Computed values

r2SCAN meta-GGA predicts that AlZnPS in #160 has a unit-cell volume (hexagonal axes) of 240.6 Å³, a number of atoms in the cell of 12 and a volume per atom of 20.05 Å³.
r2SCAN meta-GGA predicts that SnAlV3Nb3 in #146 has a volume of the conventional unit cell (hexagonal axes) of 391.2 Å³ and a number of atoms in the cell of 24.
r²SCAN+rVV10 gives stannite-type HgCu2GeTe4 a cell volume V of 450.9 Å³ and a number of formula units Z of 2.
DFT (PBE) gives H6Si5O7 in #5 a conventional cell volume (36 atoms) of 638.6 Å³.
r2SCAN meta-GGA predicts that MoAlSiH in Pnma has a cell volume of 180.8 Å³ and a number of formula units Z of 4.
r2SCAN meta-GGA gives La5Si3O13 in #176 a unit cell volume of 598.5 Å³ and a number of formula units Z of 2.
r²SCAN+rVV10 gives Bi2AlNaK2 in #72 a cell volume of 806.9 Å³ and a number of formula units Z of 4.
r²SCAN+U predicts that WMnNdNaO6 in #4 has a volume of the conventional unit cell (20 atoms) of 246.6 Å³ and a volume per atom of 12.33 Å³.
DFT-LDA predicts that Ni2CoPtB4 in #6 has a cell volume V of 66.75 Å³ and a number of formula units Z of 1.
HSE06 hybrid DFT gives ZnAgAs in #216 a cell volume V of 236.9 Å³ and a number of atoms in the cell of 12.
r2SCAN meta-GGA gives Cr9Nd2O10 in #111 a cell volume (Z = 1) of 264.0 Å³ and a volume per atom of 12.57 Å³.
DFT (PBEsol) predicts that IrSr in #62 has a cell volume V of 216.8 Å³, a number of atoms in the cell of 8 and a volume per atom of 27.09 Å³.